DFT results

AgZnGaTe3 (Cm) / HSE06 + SOC / intrinsic conductivity per unit relaxation time (σ/τ) at T = 600 K 0.00088 ×10¹⁸ per Ω m s / intrinsic conductivity per unit relaxation time (σ/τ) at T = 900 K 0.028 ×10¹⁸ per Ω m s
C4H9O3ReS (P212121) / r2SCAN+rVV10 / hole effective mass along [010] 2.6 m_0 / hole mass along the a-axis 10 m_0 / hole effective mass along the c axis 35 m_0
Li3AlSiO5 (Pna21) / DFT (r2SCAN) / Kurtz–Perry effective second-harmonic generation coefficient dKP 0.35 pm/V / largest second-harmonic generation d coefficient for all-parallel polarisations 0.84 pm/V / Miller δ 0.086 pm/V
Sr2Rh2Sn (Fdd2) / DFT (r2SCAN) / CIELAB lightness 75 / a* value 1 / CIELAB b* (+ yellow, − blue) 2 / C*ab 2
Hf3AuC (Pm-3m) / DFT (r2SCAN) / theoretical band gap Eg 0.00 eV
HfTi3C2S2 (P3m1) / DFT (r2SCAN) / theoretical band gap Eg 0.00 eV
Mg2SiO4 (P-3m1), magnesium vacancy, Wyckoff 3f, x = 0.5, y = 0, z = 0.5 / r2SCAN with HSE06 band edges / (1-/2-) defect level above the top of the valence band 2.85 eV / (1-/2-) defect level below the bottom of the conduction band 3.82 eV
BaZn3Sb3 (P63/m) / r2SCAN+rVV10 / principal EFG component Vzz at the Ba site -5.39 ×10²¹ V/m² / (Vxx − Vyy)/Vzz at the Ba site 0.00 / magnitude of e²qQ/h at the Ba site 30.8 MHz / Ba NQR frequency ν_NQR (highest line) 15.4 MHz / principal EFG component Vzz at the Zn site 2.36 ×10²¹ V/m² / (Vxx − Vyy)/Vzz at the Zn site 0.49